DFT results

YAgSn2S4 (P2/m) | PBEsol | lowest q = 0 optical phonon frequency ν_opt (minus sign if imaginary) -28.69 cm⁻¹
fluorite-type NiSi2, +3.6% biaxial (111) strain at constant perpendicular cell length | PBEsol | lowest q = 0 optical phonon frequency ν_opt (minus sign if imaginary) 255.3 cm⁻¹ | basal-plane ρe-ph at room temperature 11.74 μΩ-cm | phonon-limited resistivity along the c axis at room temperature 12.73 μΩ-cm | λep 0.319 | electron MFP at room temperature 11.09 nm [expt.: unstrained NiSi2 (Fm-3m): resistivity = 50 μΩ cm (approximate value, silicide formed at 750 C), resistivity = 50 μΩ cm (approximate)]
FeNiP (#129) | r²SCAN | lowest q = 0 optical phonon frequency ν_opt (minus sign if imaginary) 88.36 cm⁻¹
Au2SnSb (#166) | BEEF-vdW | lowest q = 0 optical phonon frequency ν_opt (minus sign if imaginary) 70.50 cm⁻¹
InAl3AsBi3 (#38) | PBEsol+SOC | lowest q = 0 optical phonon frequency ν_opt (minus sign if imaginary) 30.91 cm⁻¹
full-Heusler NbFe2Al (Fm-3m), +1% biaxial strain in the (110) plane | r²SCAN | lowest q = 0 optical phonon frequency ν_opt (minus sign if imaginary) 237.7 cm⁻¹
Sr3Ga2S6 (#139) | PBEsol | lowest q = 0 optical phonon frequency ν_opt (minus sign if imaginary) 38.56 cm⁻¹
2H-CuAlO2 (P63/mmc), -1% biaxial strain in the (11-20) plane | PBEsol | lowest q = 0 optical phonon frequency ν_opt (minus sign if imaginary) 65.56 cm⁻¹ | average lattice thermal conductivity at room temperature 63.54 W/(m·K) | basal-plane (⊥ c) lattice thermal conductivity at room temperature 56.98 W/(m·K) | c-axis component of the lattice thermal conductivity tensor at room temperature 76.67 W/(m·K) | κl,avg (300 K, no isotope scattering) 64.47 W/(m·K) [expt.: unstrained CuAlO2 (delafossite, R-3m): thermal conductivity = 3.5 W/(m K) (298 K, bulk material)]